Computed values

r2SCAN run on rhombohedral Sc2Hf3B2C4 in R-3m, No. 166 finished: total moment μ_tot = 0.00 μB per formula unit
HSE06 run on GeTa2O6 in C2/c finished: total moment μ_tot = 0.00 μB per formula unit
r2SCAN run on tetragonal RuCo2GeSi2 in P4mm, No. 99 (remark: another spin order may be lower) finished: total moment μ_tot = 1.83 μB per formula unit
r2SCAN run on monoclinic AuPu(PO4)2 in C2/m, No. 12 finished: total moment μ_tot = 3.0 μB per formula unit
r2SCAN run on IrBi3 in Pnma finished: total moment μ_tot = 0.00 μB per formula unit
r2SCAN+rVV10 run on hexagonal BaPd3Cu2 in P6/mmm, No. 191 finished: total moment μ_tot = 0.00 μB per formula unit
r2SCAN run on monoclinic Ca2ScSbO6 in P21/c, No. 14 finished: total moment μ_tot = 0.00 μB per formula unit
PBE run on hexagonal LuSF in P63/mmc, No. 194 finished: total moment μ_tot = 0.00 μB per formula unit
r2SCAN run on Nb6CoSn2 in P-62m finished: total moment μ_tot = 0.00 μB per formula unit
r2SCAN+rVV10 run on tetragonal manganese monotelluride (MnTe) in P4/nmm, No. 129 finished: total moment μ_tot = 0.00 μB per formula unit
PBE+U run on tetragonal EuCo9Si2 in I41/amd, No. 141 finished: total moment μ_tot = 3.13 μB per formula unit
r2SCAN+rVV10 run on rhombohedral LuTaOTe2 in R-3m, No. 166 finished: total moment μ_tot = 0.00 μB per formula unit